DFT results

When Cu₃Au₇ (C2) is calculated with SevenNet-l3i5 (machine-learned potential), the unit cell volume is 329.6 Å³, the number of formula units Z is 2 and the volume per atom is 16.48 Å³. We ran r2SCAN meta-GGA on SnC (P3m1) and found that its unit cell volume is 321.3 Å³ and its number of atoms in the cell is 20. When CaCoTlIn3 (Pmma) is calculated with GGA-PBE, the unit cell volume (Z = 2) is 281.4 Å³. When MoTiCN (P6̄) is calculated with MACE-MPA-0 (machine-learned potential), the unit cell volume is 129.5 Å³ and the number of formula units Z is 3. When Sc3V2Si3 (P63/mcm) is calculated with r2SCAN meta-GGA, the unit cell volume (Z = 2) is 266.2 Å³ and the volume per atom is 16.64 Å³. When MgHg2Zn3Se6 (P3m1) is calculated with r²SCAN+D3(BJ)-ATM, the unit cell volume is 302.1 Å³, the number of atoms in the cell is 12 and the volume per atom is 25.17 Å³. We ran r2SCAN meta-GGA on AgSO₄ (P1̄) and found that its unit cell volume (12 atoms) is 164.6 Å³. When IrCo₃Sb₄TeSe₃ (R3) is calculated with GGA-PBEsol, the volume of the conventional unit cell (hexagonal axes) is 666.5 Å³, the number of atoms in the cell is 36 and the volume per atom is 18.51 Å³. We ran GGA-PBEsol on PtIr (I4₁/amd) and found that its cell volume (8 atoms) is 116.1 Å³ and its volume per atom is 14.51 Å³. When Li7Ag32InF40 (P-4) is calculated with r2SCAN meta-GGA, the cell volume (Z = 1) is 1032 Å³. We ran r2SCAN meta-GGA on Pd₂Mg (Pnma) and found that its volume of the unit cell (Z = 4) is 183.5 Å³. We ran GGA-PBEsol on CaBaN₄ (C2) and found that its unit cell volume is 180.5 Å³ and its number of formula units Z is 2.